Q: What does r2SCAN+U+rVV10 give for Rb₂MoCl₆ (R3̄m)?
A: The avg. spin mag. moment per Mo (own + induced) is 2 Bohr magnetons.

Q: What does r2SCAN+rVV10 give for BiScS2 (P1)?
A: The Bi 6s electron count per atom (filled states) is 1.9, the VBM-referenced center of mass of the occupied Bi 6s partial DOS is -10.96 eV, the Bi 6p electron count per atom (filled states) is 2.7, the Sc 3d electron count per atom (filled states) is 1.6, the S 3p electron count per atom (filled states) is 4.8 and the VBM-referenced center of mass of the occupied S 3p partial DOS is -3.45 eV.

Q: What does DFT (r2SCAN) give for MgNi₂O₄ (I4₁/a)?
A: The Ni–O nearest-neighbor distance is 1.87 Å and the Mg–O nearest-neighbor distance is 1.96 Å.

Task: estimate the r2SCAN+U result for BaMn(PO₄)₂ (P3̄) (at 300 K).
Answer: median group velocity vg of the heat carriers in the direction of maximum thermal conductivity 2.4 km s⁻¹ and median τ of heat-carrying phonons along the κ_max direction 3.4 ps

Task: estimate the r2SCAN+rVV10 result for Cs₂Zn₃SiAs₄ (C222).
Answer: Vzz(Cs) -6.20 ×10²¹ V/m², electric field gradient asymmetry η at the cesium nucleus 0.22, size of the Cs NMR quadrupolar coupling CQ 0.514 MHz, position of the highest-frequency peak in the cesium NQR spectrum 0.110 MHz, Vzz(Si) -1.09 ×10²¹ V/m² and electric field gradient asymmetry η at the silicon nucleus 0.01

Task: estimate the DFT (r2SCAN) result for crystalline Mo3Cd on amorphous ZrO2 with 4.5 O/nm² between them (remark: a learned potential made the glass).
Answer: vacuum work function of the electrode cleaved from the insulator 5.211 eV and work of separation with slabs frozen at the interface geometry 2.699 J/m2

Task: estimate the r2SCAN+rVV10 with HSE06 band edges result for a tellurium vacancy (VTe) in B1 PbTe (remark: further charges may be stable).
Answer: zero-phonon line energy E_ZPL for capture of a hole by the defect with charge 0 0.62 eV, reorganisation energy λ for hole capture by a centre of charge 0 0.24 eV, average phonon energy ⟨ħω⟩ for hole trapping at a defect of charge 0 7 meV, lower bound on the electron–phonon coupling strength (Huang–Rhys S) for hole capture at defect charge 0 36.6, classical barrier height Eb for nonradiative h⁺ capture at q = 0 0.15 eV and luminescence peak if a centre of charge 0 captures a hole radiatively 0.38 eV

Task: estimate the DFT (r2SCAN) result for CaPt2Au10 (Fmmm).
Answer: unscreened Drude plasma energy 4.77 eV, lowest principal unscreened plasma frequency 4.05 eV, −ε1/ε2 at 633 nm 0.36, αs (opaque sample) 37 %, daylight transmittance of a 10 nm film 27 % and hyperbolic bandwidth 0.00 eV

Q: What does DFT (PBEsol) give for MgY₂Rh₂ (Immm) (at 3 GPa)?
A: The lowest ω_opt(Γ) (< 0 if imaginary) is 114.3 cm⁻¹.

Q: What does r2SCAN+D3(BJ)-ATM give for a 2D sheet of InGa₂TeSe₂ (Cm) (2 layers)?
A: The energy of cleavage is 0.24 J/m2.

Q: What does r2SCAN+rVV10 with HSE06 band edges give for tetragonal BaTiO₃(100) covered by fcc Al(100) (remark: this method failed a lab check: a barrier's change between two metals on one substrate)?
A: The ΦBn is 0.170 eV and the ΦBp is 3.11 eV.

Q: What does DFT (r2SCAN) give for Pd₃Au₂Ge (Cmmm)?
A: The color coordinate L* is 80, the CIELAB a* is 0.00, the b* value is 7 and the chroma (C*ab) is 7.